Simulation summary

- rhombohedral CrMoF6 (R-3), (11-20) facet, F-terminated, with F and F beneath: r2SCAN+U outward displacement of the outermost F atoms relative to the slab centre -0.14 angstrom
- tetragonal Sc2Ni2Sn (P4/mbm), (110) facet, terminated by a half-occupied layer of Sn, with Sc beneath: DFT (r2SCAN) outward displacement of the outermost Sn atoms relative to the slab centre -0.05 angstrom
- αII-oxovanadium(V) phosphate, (001) facet, O-terminated, with V beneath: r2SCAN+rVV10 outward displacement of the outermost O atoms relative to the slab centre 0.03 angstrom
- rhombohedral Hf3TaC4 (R-3m), (01-12) facet, terminated by a half-occupied layer of Hf, with 2 C beneath: DFT (r2SCAN) outward displacement of the outermost Hf atoms relative to the slab centre -0.14 angstrom
- monoclinic Mg5Rh (C2/m), (100) facet, Mg-terminated, with Mg and MgRh beneath: DFT (r2SCAN) outward displacement of the outermost Mg atoms relative to the slab centre -0.16 angstrom
- C10H18N2O7 (Pc), (010) surface, ending in H (out of CHO) over O (out of CO), HO (out of H2O), H (out of H2O), CH, C (out of CO), CO (out of CHO) and C: r2SCAN+rVV10 outward displacement of the outermost H atoms relative to the slab centre -0.01 angstrom
- orthorhombic lead monosulfide (Pnma), (011) facet, S-terminated, with Pb beneath: r2SCAN+rVV10 outward displacement of the outermost S atoms relative to the slab centre -0.22 angstrom
- ZnPdF5 (C2/c), (11-1) surface, ending in Zn over 2 F: DFT (r2SCAN) outward displacement of the outermost Zn atoms relative to the slab centre -0.80 angstrom
- monoclinic C2H3KS3 (P2_1/c), (001) facet, H-terminated, with S beneath: r2SCAN+rVV10 outward displacement of the outermost H atoms relative to the slab centre -0.11 angstrom
- PBr7 (Pnma), (110) surface, ending in Br over half a plane of Br, Br, P, half a plane of Br, 2 Br and Br: r2SCAN+rVV10 outward displacement of the outermost Br atoms relative to the slab centre 0.06 angstrom
- tetragonal potassium chloropalladite (P4/mmm), (111) facet, Cl-terminated, with K2PdCl2 beneath: r2SCAN+rVV10 outward displacement of the outermost Cl atoms relative to the slab centre -0.06 angstrom
- tetragonal YZr4N4 (I4/m), (100) facet, terminated by a half-occupied layer of Y, with ZrN beneath: DFT (r2SCAN) outward displacement of the outermost Y atoms relative to the slab centre 0.10 angstrom
- orthorhombic Ti3ZnO (Cmcm), (010) facet, terminated by a half-occupied layer of O, with Ti beneath: DFT (r2SCAN) outward displacement of the outermost O atoms relative to the slab centre -0.19 angstrom
- triclinic CaBiO(PO4) (P-1), (100) facet, BiO2-terminated, with O beneath: DFT (r2SCAN) outward displacement of the outermost O atoms relative to the slab centre -0.06 angstrom, outward displacement of the outermost Bi atoms relative to the slab centre -0.14 angstrom
- Pr2SiO4(CN2) (P-1), (100) surface, ending in N over Pr: DFT (r2SCAN) outward displacement of the outermost N atoms relative to the slab centre -0.01 angstrom
- tetragonal CdZn4O5 (I-4m2), (100) facet, CdZn4O5-terminated, with CdZn4O5 beneath: DFT (r2SCAN) outward displacement of the outermost Cd atoms relative to the slab centre -0.06 angstrom